Simulation summary

We ran r2SCAN on intermetallic Cu₅CoPd₃Pt (Pmm2) and found that its unit cell volume is 129.8 Å³, its number of formula units Z is 1 and its volume per atom is 12.98 Å³.

When LiOH (P3̄m1) is calculated with r²SCAN+rVV10, the volume of the conventional unit cell (6 atoms) is 51.54 Å³.

When Au₂O₃Cl (R3̄m) is calculated with SevenNet-0 (machine-learned potential), the unit-cell volume (hexagonal axes, Z = 6) is 580.4 Å³ and the volume per atom is 16.12 Å³.

When indium gallium scandium nitride (InGaSc₄N₆) (Cm) is calculated with PBEsol, the unit cell volume is 313.0 Å³ and the number of atoms in the cell is 24.

When intermetallic NaCa₃Zn₂ (P4mm) is calculated with PET-OMat-S (machine-learned potential), the unit cell volume (6 atoms) is 180.1 Å³.

When chromium vanadium fluoride (CrVF₇) (P1̄) is calculated with r²SCAN+U+rVV10, the unit cell volume (Z = 2) is 209.5 Å³.

When SnGeO₂S₂ (Cmmm) is calculated with SevenNet-0 (machine-learned potential), the cell volume V is 194.8 Å³ and the number of formula units Z is 2.

When magnesium platinum copper silicide (Mg₂Pt₃CuSi₄) (P4̄m2) is calculated with r2SCAN, the volume of the unit cell (10 atoms) is 158.6 Å³.

When intermetallic Ti₂Ni₃CuGa₂ (P3m1) is calculated with PET-OMat-S (machine-learned potential), the cell volume is 108.5 Å³ and the number of atoms in the cell is 8.

When Co3Pd (P-6m2) is calculated with MACE-MPA-0 (machine-learned potential), the unit-cell volume (Z = 1) is 48.79 Å³.

We ran MACE-MPA-0 (machine-learned potential) on intermetallic BaCaSn (Pnma) and found that its conventional cell volume is 453.2 Å³ and its number of formula units Z is 4.

When LiVOsSn (F-43m) is calculated with optB88-vdW, the volume of the conventional unit cell (Z = 4) is 240.7 Å³.

We ran r2SCAN on lithium niobium selenide (Li₂NbSe₂) (P4̄m2) and found that its volume of the unit cell (Z = 1) is 105.4 Å³ and its volume per atom is 21.08 Å³.

We ran r²SCAN+rVV10 on potassium indium oxide (K₆InO₃) (C2/m) and found that its conventional cell volume (Z = 4) is 1442 Å³.

When intermetallic Fe₃Ir₄Cu (P4/mmm) is calculated with PBEsol (remark: not the ground state), the unit cell volume is 100.4 Å³ and the number of formula units Z is 1.

We ran r2SCAN on intermetallic Li₂MnSn (P4/nmm) and found that its cell volume (8 atoms) is 138.6 Å³ and its volume per atom is 17.32 Å³.

We ran rev-vdW-DF2 on Re₂Se₄Cl₅ (P1) and found that its unit cell volume (Z = 1) is 296.0 Å³ and its volume per atom is 26.91 Å³.

We ran r2SCAN on Ni₃SbAs (P6̄m2) and found that its unit cell volume (Z = 1) is 70.85 Å³ and its volume per atom is 14.17 Å³.

We ran SevenNet-0 (machine-learned potential) on PtZn2In (I-4m2) and found that its cell volume V is 132.4 Å³ and its number of formula units Z is 2.

We ran r2SCAN on titanium gallium arsenide (Ti₅Ga₂As₂) (Cmce) and found that its conventional cell volume (36 atoms) is 589.3 Å³.

When rubidium sodium aluminum silicide (RbNaAl₂Si₂) (P4mm) is calculated with BEEF-vdW, the unit cell volume is 153.6 Å³, the number of atoms in the cell is 6 and the volume per atom is 25.60 Å³.

We ran r2SCAN on intermetallic CaNi₂In₅ (Immm) and found that its unit cell volume (Z = 2) is 343.7 Å³ and its volume per atom is 21.48 Å³.

When SnCl₃F₃Si (C2/m) is calculated with LDA, the cell volume is 686.0 Å³ and the number of atoms in the cell is 32.

We ran MACE-MPA-0 (machine-learned potential) on Sc2CSb (P63/mmc) and found that its unit cell volume is 146.2 Å³ and its number of atoms in the cell is 8.